Simulation summary

compound, symmetry, case, method, result
hollandite V4KO8, -, "(100) face, outermost layer a half layer of K, subsurface O", r2SCAN, surface energy γ 0.55 J/m2
zirconium diphosphide (ZrP2), P4/nmm, -, r2SCAN, electronic density of states at the Fermi level N(EF) 0.32 per eV per atom
La2AsSe, P4/mmm, -, r2SCAN, ΔEf -2.11 eV/atom
GaIrTcTa, P42/mmc, -, HSE06, density of electronic states g(E) within roughly 0.2 eV on either side of the Fermi level 0.061 states/eV per atom
CuSrK2Cl5, Cmc21, -, r²SCAN+rVV10, energy separation ΔE to the next valence band 0.00 eV
La2Ir3CuSi4, P-4m2, -, r2SCAN, V/N 17.6 A^3/atom
CrPS4, P-1, -, r²SCAN+rVV10, 24 component of the elastic stiffness tensor in Voigt notation -4.3 GPa; 25 component of the elastic stiffness tensor in Voigt notation 0.6 GPa; 26 component of the elastic stiffness tensor in Voigt notation -1.7 GPa; 34 component of the elastic stiffness tensor in Voigt notation -3.3 GPa; 35 component of the elastic stiffness tensor in Voigt notation -2.0 GPa; 36 component of the elastic stiffness tensor in Voigt notation 0.1 GPa
C14H15ClN2, P21, -, r²SCAN+rVV10, hull distance 207 meV per atom; cohesive energy 4.86 eV/atom; crystal density 1.32 g cm⁻³
AuAgSr2O4, C2/m, -, r2SCAN, per-axis rms displacement of Ag atoms from equilibrium at 0 K 0.044 Å; per-axis rms displacement of Sr atoms from equilibrium at 0 K 0.042 Å; per-axis rms displacement of Au atoms from equilibrium at 0 K 0.030 Å; per-axis rms displacement of O atoms from equilibrium at 0 K 0.059 Å
C16H8F4I2N4, P-1, -, r²SCAN+rVV10, EFG Vzz (I) 133 ×10²¹ V/m²; EFG asymmetry parameter η at the I site 0.07; magnitude of CQ(I) 2205 MHz; highest nuclear quadrupole resonance frequency of iodine 661 MHz
CuZn2GaS4, I-42m, at 600 K, r2SCAN, frequency at which the normalised accumulated lattice thermal conductivity reaches 50% 43 cm^-1; frequency at which the normalised accumulated lattice thermal conductivity reaches 90% 78 cm^-1
AlGaSb2(110) with a Cr3Ge overlayer, -, -, r2SCAN, interface energy 1.56 J/m2
Ni3Sb2, Ibam, -, PBEsol, ΔEf -0.19 eV/atom
NpNaCs2Cl6, I4/m, -, r²SCAN+rVV10, absolute value of the spin moment μS at the Np site (SOC included) 3.54 μB; net spin moment with SOC 3.88 μB per formula unit
Al4Nb3Ti2, C2/m, -, r2SCAN, EFG Vzz (Ti) 3.83 ×10²¹ V/m²; EFG asymmetry parameter η at the Ti site 0.60; magnitude of CQ(Ti) 22.9 MHz; highest nuclear quadrupole resonance frequency of titanium 4.72 MHz
InPt2Zr2, P42/mnm, -, r2SCAN, ε2 at 0.5 eV excluding the intraband (Drude) term 51; ε2 at 0.75 eV excluding the intraband (Drude) term 43; ε2 at 1 eV excluding the intraband (Drude) term 38; ε2 at 1.25 eV excluding the intraband (Drude) term 34; ε2 at 1.5 eV excluding the intraband (Drude) term 26; ε2 at 2 eV excluding the intraband (Drude) term 22